r²SCAN predicts that Ba2MnO4 [I4/mmm] has a magnetic moment per formula unit of 0.00 μB.
r2SCAN+rVV10 gives Zn2Ba2I [R-3m] a magnetic moment per formula unit of 0.00 μB.
r2SCAN+D4 gives LuMoO7I [P3] a magnetic moment per formula unit of 0.00 μB.
r²SCAN gives Ga5In3Ba2 [P-4m2] a magnetic moment per formula unit of 0.00 μB.
r2SCAN+rVV10 predicts that Li2CdGeTe4 [I-42m] has a magnetic moment per formula unit of 0.00 μB.
GGA-PBE gives Cu3TaSe3S [R3m] a magnetic moment per formula unit of 0.00 μB.
r²SCAN gives SrSi6N8 [Imm2] a magnetic moment per formula unit of 0.00 μB.
r2SCAN+rVV10 gives Zn3LaP3 [P6_3/mmc] a magnetic moment per formula unit of 0.00 μB.
r2SCAN+rVV10 predicts that ZrCu3CsS4 [C222_1] has a magnetic moment per formula unit of 0.00 μB.
r2SCAN+U gives KNi4F12 [R-3] a magnetic moment per formula unit of 5.00 μB.
r2SCAN+rVV10 predicts that Ga3BiSe2 [I4/mmm] has a magnetic moment per formula unit of 0.00 μB.
r²SCAN predicts that Ag3MgSc4 [Pmmm] has a magnetic moment per formula unit of 0.00 μB.
r²SCAN predicts that thortveitite-type V2Cd2O7 has a magnetic moment per formula unit of 0.00 μB.
r2SCAN+rVV10 predicts that HgCaOCl2 [P2_1/m] has a magnetic moment per formula unit of 0.00 μB.
r²SCAN gives MoAlGa6In8F32 [P2/m] (remark: the magnetic order is undecided) a magnetic moment per formula unit of 3.00 μB.
r²SCAN gives TaTi2O3 [P-6] a magnetic moment per formula unit of 0.00 μB.
r²SCAN predicts that TiB3O6 [P6_3/m] has a magnetic moment per formula unit of 0.00 μB.
GGA-PBEsol predicts that Ni4Mg18Li17 [I4/mmm] has a magnetic moment per formula unit of 0.00 μB.
r²SCAN predicts that Al4Mg2Si5O18 [Cccm] has a magnetic moment per formula unit of 0.00 μB.
r²SCAN gives AlRuBa2O6 [Fm-3m] (remark: not the ground state) a magnetic moment per formula unit of 3.0 μB.
GGA-PBEsol predicts that LiSn6Te2 [P-3m1] has a magnetic moment per formula unit of 0.00 μB.
r2SCAN+rVV10 predicts that Pd2Nb5 [Fmmm] has a magnetic moment per formula unit of 0.00 μB.
MS1 predicts that YMnCuAs2 [I-4m2] (remark: not the ground state) has a magnetic moment per formula unit of 3.52 μB.
r²SCAN gives Ga5Ge2Bi [R-3m] a magnetic moment per formula unit of 0.00 μB.